Simulation summary

formula & space group & system & method & remark & result \\
\hline
SrNi2(PO4)2 & R-3 & - & r²SCAN+U & - & energy above hull 0.0 meV/atom; density 4.50 g/cm³ \\
Cmcm LaRh(010) on F-43m ErAuSn(110) & - & - & r²SCAN+rVV10 with HSE06 band edges & this method failed a lab check: a barrier's change between two metals on one substrate; 4f levels left out & electron barrier 0.126 eV; hole barrier -0.0997 eV \\
SiSe & Cmc21 & at 300 K & r²SCAN+rVV10 & - & cubic forces at classical thermal displacements percent of harmonic 15; four phonon percent of heat carrying phonons scattering 16; tunnelling percent of conductivity 1 \\
Sc3Cu7Zn2 & R-3m & - & r²SCAN & - & reflectance (450 nm) 41 %; reflectance (550 nm) 60 %; reflectance (633 nm) 65 %; reflectance (650 nm) 67 % \\
γ-indium(III) selenide & P61 & - & r²SCAN+rVV10 & - & lattice thermal conductivity in its best direction at 300 K by the Boltzmann equation in r2SCAN 1.28 W/(m K) \\
monoclinic Sr2MnMoO6 & - & - & r²SCAN+U & - & rms displacement along one axis at 0 K (Sr) 0.043 Å; rms displacement along one axis at 0 K (Mn) 0.042 Å; rms displacement along one axis at 0 K (Mo) 0.032 Å; rms displacement along one axis at 0 K (O) 0.061 Å \\
B2NP & P-4m2 & +2% biaxial strain parallel to (001) & B3LYP & - & theoretical band gap 2.2 eV \\
orthorhombic yttrium fluoride & Pnma & H_i & r²SCAN with HSE06 band edges & - & transition level above valence band (+1/-1) 6.53 eV; transition level below conduction band (+1/-1) 3.73 eV \\
corundum (alumina) & - & p-type carriers & HSE06 + spin-orbit coupling & - & Seebeck coefficient at 900 K (doping 1e+18 per cm³) 876 μV/K; Seebeck coefficient at 900 K (doping 1e+19 per cm³) 678 μV/K; Seebeck coefficient at 900 K (doping 1e+20 per cm³) 479 μV/K; Seebeck coefficient at 900 K (doping 1e+21 per cm³) 283 μV/K \\
BaMn3Ti18O38 & P-1 & - & r²SCAN+U & - & energy above hull 0.0 meV/atom; density 4.46 g/cm³ \\
Sr2FeO3I & P4/nmm & - & r²SCAN+U+rVV10 & - & mean Bader basin volume (Sr) 16.7 Å³; mean Bader basin volume (Fe) 8.4 Å³; mean Bader basin volume (O) 14.3 Å³; mean Bader basin volume (I) 44.1 Å³ \\
Mg4MnSe5 & I-4 & - & r²SCAN+rVV10 & - & energy above hull 31 meV/atom; cohesive energy 3.76 eV/atom; density 3.52 g/cm³ \\
Sr3Cu2In9 & Immm & - & r²SCAN & - & electrons per atom (filled shells, Cu 3d) 9.8; band centre from the Fermi level (filled shells, Cu 3d) -3.01 eV; electrons per atom (filled shells, In 5s) 1.2; band centre from the Fermi level (filled shells, In 5s) -5.77 eV; electrons per atom (filled shells, In 5p) 2.4; band centre from the Fermi level (filled shells, In 5p) -2.76 eV \\
Ca2Pd3Sb & R-3m & - & PBEsol+SOC & - & density of states within about 0.2 eV of the Fermi level 0.485 states/eV per atom \\
In2ZrF6 & C2/m & [100] axis strained uniaxially by +2% & r²SCAN & - & static permittivity 23 \\
Ti3CPN & P-3m1 & - & r²SCAN & - & plasma frequency 2.58 eV; rms Fermi velocity 3.68 ×10⁵ m/s; resistivity times mean free path 29.4 ×10⁻¹⁶ Ω m²; lowest plasma frequency 2.39 eV; highest plasma frequency 2.67 eV; resistivity times mean free path along best axis 27.7 ×10⁻¹⁶ Ω m² \\
CeS2I2 & P-1 & - & r²SCAN & - & r2SCAN gap without the coupling 0.77 eV \\
NbCuSi2 & P4/nmm & - & r²SCAN & - & energy of formation -0.5 eV/atom \\
LaNiP & I41md & - & r²SCAN & - & resistivity times mean free path along worst axis 48.3 ×10⁻¹⁶ Ω m² \\
Hf2Rh5Ga & Pbam & - & r²SCAN & - & shear modulus 102 GPa; Young's modulus 265 GPa \\
a-Ti0.5Y0.5O1.27N0.32 gate dielectric on 4H-SiC & - & - & r²SCAN with hybrid band edges & a learned potential made the glass & hole barrier 1.49 eV \\
Ba6Pd2Ge & Fmmm & - & r²SCAN+rVV10 & - & volume 41 Å³/atom \\
AgMnTe3 & C2/c & - & r²SCAN+rVV10 & - & volume 27 Å³/atom \\
Ba2MgSO6 & Fm-3m & at the lattice parameters of Sr2MgSO6 & GGA-PBEsol & - & static permittivity 13 \\
CaPd2Al & Pmmn & - & r²SCAN & - & energy of formation -0.8 eV/atom \\
Ba2NiIrGa6 & R-3m & - & r²SCAN & - & permittivity at 633 nm (ε1) 5.9; permittivity at 633 nm (ε2) 21 \\
AgMgBr3 & P-31m & - & r²SCAN+rVV10 & - & hole mass (in the ab plane) 1.2 m_e; hole mass (along c) 12 m_e \\
ScAg3As2O8 & C2/m & under 2 GPa & r²SCAN & - & lowest optical phonon at the zone centre (negative if imaginary) -32.36 cm⁻¹ \\
grossular garnet Ca3Al2Si3O12 & - & Mn_Al & r²SCAN with HSE06 band edges & - & zero phonon line (hole capture at charge -1) 3.99 eV; relaxation energy (hole capture at charge -1) 1.35 eV; mean phonon energy (hole capture at charge -1) 77 meV; lower bound on the Huang Rhys factor (hole capture at charge -1) 17.6; classical barrier to nonradiative capture (hole capture at charge -1) 1.29 eV; emission peak if radiative (hole capture at charge -1) 2.64 eV \\
La5P4F & I4 & - & r²SCAN+rVV10 & - & mean Bader charge (La) 1.63 e; mean Bader charge (P) -1.81 e; mean Bader charge (F) -0.88 e \\
Na2Tl & C2221 & - & r²SCAN & - & permittivity at 633 nm (ε1) -11; permittivity at 633 nm (ε2) 19 \\
Pb2MgTeO6 & Fm-3m & (100) surface, ending in half a plane of Pb2O2 over MgTeO4, from the bulk band edges & HSE & - & surface electron affinity 2.7 eV \\